Task: estimate the MACE-MPA-0 (machine-learned potential) result for monoclinic W₂NbCN₂ (Pm, no. 6).
Answer: unit cell volume (6 atoms) 66.99 Å³ and volume per atom 11.16 Å³

Task: estimate the PBE result for monoclinic Y₄Sc₂O₉ (C2/m, no. 12).
Answer: unit-cell volume (30 atoms) 393.0 Å³ and volume per atom 13.10 Å³

Task: estimate the HSE06 result for cubic HfZrMoRh (F4̄3m, no. 216).
Answer: unit-cell volume 280.5 Å³ and number of atoms in the cell 16

Task: estimate the r2SCAN result for orthorhombic Mg₂Cd₂SeTe₃ (Amm2, no. 38) (remark: doubtful).
Answer: conventional cell volume (16 atoms) 522.0 Å³